Calculated properties

HSE run on C1 F1 N2 Pr1 (Cmcm) (remark: 4f levels left out) finished: calculated band gap = 3.96 eV
r2SCAN+rVV10 run on Na5InBr6 (C2/m) finished: calculated band gap = 3.45 eV
HSE run on Cr1 Na1 O4 Tl1 (P2_1/m) finished: calculated band gap = 3.80 eV
HSE run on Cs2 O7 Pb1 Ta2 (Imm2) finished: calculated band gap = 4.10 eV
r²SCAN run on Sc6AsO12 (R-3) finished: calculated band gap = 0.00 eV
r²SCAN run on K2Cu5(OH)4Cl8·2H2O (Pc) finished: calculated band gap = 1.01 eV
GGA-PBEsol run on ordered Sr0.5Ca0.5Al2 (Imm2) finished: calculated band gap = 0.00 eV
HSE run on Al1 Cr2 O8 Sr1 (Cm) finished: calculated band gap = 0.36 eV
r²SCAN run on SrWON2 (Pmc21) finished: calculated band gap = 0.65 eV
HSE run on Ag2 F8 Pd1 Ru1 (P-1) finished: calculated band gap = 2.20 eV
HSE run on F1 Rb3 Se1 (Pm-3m) finished: calculated band gap = 3.03 eV
DFT-LDA run on As2 Ga5 N3 (R3m), lattice fixed to that of Ga5N3P2 finished: calculated band gap = 0.00 eV